Calculated properties

1. Ba6Fe8S15 (space group I4/m), (100) surface, ending in half a plane of Ba over 2 S: r²SCAN calculated band gap at the surface 0.36 eV
2. tetragonal Ga2 Ge1 S1 (space group I-42d, #122), (001) slab, outermost layer a half layer of Ga, subsurface GeS: r²SCAN calculated band gap at the surface 1.03 eV